DFT results

Q: What does r²SCAN+rVV10 with HSE06 band edges give for tin(100) on top of Sr-terminated strontium zirconate (010)?
A: The electron barrier is 1.58 eV.

Task: estimate the r²SCAN+rVV10 with HSE06 band edges result for orthorhombic nickel monosilicide (001)/orthorhombic ScAlN2(010) [wurtzite (10-10)] (remark: this method failed a lab check: a barrier's change between two metals on one substrate).
Answer: electron barrier 1.87 eV and hole barrier 2.34 eV

Q: What does r²SCAN with HSE06 band edges give for ZrGe2 on ZnS(110) (remark: this method failed a lab check: a barrier's change between two contacts on one III–V crystal; this method failed a lab check: a barrier's change between two nitrides or other such compounds on Si or Ge)?
A: The electron barrier is 1.18 eV and the hole barrier is 2.18 eV.

Task: estimate the r²SCAN+rVV10 with HSE06 band edges result for orthorhombic titanium digermanide (111)/orthorhombic distrontium germanide (100) (remark: this method failed a lab check: a barrier's change between two metals on one substrate).
Answer: electron barrier 0.62 eV and hole barrier 0.16 eV

Q: What does r²SCAN with HSE06 band edges give for Sc3RuC4 on top of 3C-SiC(001) (remark: this method failed its lab check)?
A: The electron barrier is 0.13 eV and the hole barrier is 2.09 eV.

Task: estimate the r²SCAN+rVV10 with HSE06 band edges result for nickel monoaluminide (110) on top of barium oxide (001).
Answer: electron barrier 0.380 eV

Task: estimate the r²SCAN with HSE06 band edges result for titanium diboride on top of Ga2AsP(110) (remark: this method failed a lab check: a barrier's change between two contacts on one III–V crystal; this method failed a lab check: a barrier's change between two nitrides or other such compounds on Si or Ge).
Answer: electron barrier 0.89 eV and hole barrier 0.91 eV

Q: What does r²SCAN+rVV10 with HSE06 band edges give for cubic TiIr3(100)/perovskite calcium stannate (010) (remark: this method failed a lab check: a barrier's change between two metals on one substrate)?
A: The electron barrier is 1.18 eV and the hole barrier is 3.03 eV.

Q: What does r²SCAN+rVV10 with HSE06 band edges give for hexagonal chromium antimonide (10-10)/scheelite-type SrZnF4(101) (remark: this method failed a lab check: a barrier's change between two metals on one substrate)?
A: The electron barrier is 2.78 eV and the hole barrier is 4.88 eV.

Q: What does r²SCAN+rVV10 with HSE06 band edges give for hexagonal tantalum diboride (0001)/tetragonal Si3Ge(112) [diamond structure (110)] (remark: this method failed a lab check: a barrier's change between two metals on one substrate)?
A: The electron barrier is 0.30 eV and the hole barrier is 0.52 eV.

Q: What does r²SCAN with HSE06 band edges give for scandium diboride on top of silicon(110) (remark: this method failed its lab check)?
A: The electron barrier is 0.50 eV and the hole barrier is 0.61 eV.

Task: estimate the r²SCAN with HSE06 band edges result for AuIn2 on top of aluminum nitride (0001) (remark: this method failed its lab check).
Answer: electron barrier 2.14 eV and hole barrier 3.47 eV

Q: What does r²SCAN with HSE06 band edges give for cadmium on top of AlGaN2(10-10) (remark: this method failed its lab check)?
A: The electron barrier is 1.90 eV and the hole barrier is 2.28 eV.

Task: estimate the r²SCAN+rVV10 with HSE06 band edges result for fcc silver(111)/tetragonal tellurium dioxide (101) (remark: this method failed a lab check: a barrier's change between two metals on one substrate).
Answer: electron barrier 1.25 eV and hole barrier 2.87 eV

Q: What does r²SCAN+rVV10 with HSE06 band edges give for hexagonal SrAg5(0001)/tetragonal InGaP2(100) [zincblende (110)] (remark: this method failed a lab check: a barrier's change between two metals on one substrate)?
A: The electron barrier is 0.95 eV and the hole barrier is 0.83 eV.

Task: estimate the r²SCAN with HSE06 band edges result for NbMnGe on top of gallium nitride (0001) (remark: this method failed its lab check).
Answer: electron barrier 0.99 eV and hole barrier 2.16 eV